cubic MgCd2Nd (Fm-3m, #225) / r2SCAN meta-GGA (remark: another spin order may be lower) / net magnetic moment per formula unit: 3.65 μB
hexagonal CeNiGe (P6_3/mmc, #194) / r2SCAN meta-GGA / magnetic moment: 0.00 μB per formula unit
triclinic ZnFeSn2O6 (P1, #1) / r²SCAN+U (remark: the magnetic order is undecided) / net moment: 0.00 μB/formula unit
hexagonal DyFePd4 (P-6m2, #187) / DFT (PBEsol) (remark: another spin order may be lower) / magnetic moment: 8.20 μB per formula unit
Sr2Sc2O5 (Cmce) / HSE06 hybrid DFT / magnetic moment: 0.00 μB per formula unit
tetragonal WBO4 (I4_1/amd, #141) / DFT (PBEsol) / magnetic moment: 0.00 μB per formula unit
cubic ScIrSi (P2_13, #198) / DFT (PBE) / net magnetic moment per formula unit: 0.00 μB
tetragonal ZnRuN2 (I-42d, #122) / r2SCAN meta-GGA / total magnetic moment: 0.00 μB/formula unit
monoclinic Sc3AsTe (P2_1/m, #11) / r2SCAN meta-GGA / net moment: 0.00 μB per formula unit
orthorhombic Cu2ThTi2O7 (Cmcm, #63) / HSE06 hybrid DFT / net magnetic moment: 0.00 μB per formula unit
Ba26MgO27 (Fm-3m) / r²SCAN0 / net moment per formula unit: 0.00 μB
tetragonal BaHgSnTe4 (I-4, #82) / r²SCAN+rVV10 / net magnetic moment: 0.00 μB per formula unit
orthorhombic YIrGe (Pnma, #62) / r²SCAN+rVV10 / total spin moment: 0.00 μB/formula unit
orthorhombic BaNiF4 (Cmc2_1, #36) / DFT-LDA (remark: in its own antiferromagnetic order) / net magnetic moment per formula unit: 0.00 μB
SrFe2Ga5 (Immm) / DFT (PBEsol) (remark: another spin order may be lower) / magnetic moment: 2.15 μB/formula unit
rhombohedral CoPtGa2O6 (R-3m, #166) / r²SCAN+U / total spin moment per formula unit: 0.00 μB
betaII-Li2MnSiO4 / r²SCAN+U / net magnetic moment: 0.00 μB/formula unit
CePtBe (Pnma) / r2SCAN meta-GGA (remark: the magnetic order is undecided) / total magnetic moment: 0.88 μB per formula unit
Cs2FeGaS4 (C2) / r2SCAN meta-GGA / total magnetic moment per formula unit: 0.00 μB
orthorhombic NaBiTc2O6 (Pmc2_1, #26) / r2SCAN meta-GGA / magnetic moment: 0.00 μB per formula unit
monoclinic CdBe4Te5 (C2, #5) / r²SCAN+rVV10 / magnetic moment per formula unit: 0.00 μB
cubic Nb3Sb7 (Im-3m, #229) / r2SCAN meta-GGA / magnetic moment: 0.00 μB/formula unit
trigonal MgAsBr2 (P-3m1, #164) / r²SCAN+rVV10 / total magnetic moment per formula unit: 0.00 μB
trigonal Pb2Sc6N3S2 (P-3m1, #164) / r2SCAN meta-GGA / net magnetic moment: 0.71 μB/formula unit